Computed values

Ba₅Al₅Ge in #187 by r²SCAN -> electrons per atom (filled shells, Ge 4p) 4.1, band centre from the Fermi level (filled shells, Ge 4p) -0.77 eV
Gd₃CmZr₄O₁₄ in #166 by r²SCAN -> electrons per atom (filled shells, Cm 5f) 7.1, band centre from the valence band top (filled shells, Cm 5f) -1.04 eV, electrons per atom (filled shells, Zr 4d) 1.7, band centre from the valence band top (filled shells, Zr 4d) -3.77 eV, electrons per atom (filled shells, O 2p) 4.9, band centre from the valence band top (filled shells, O 2p) -2.69 eV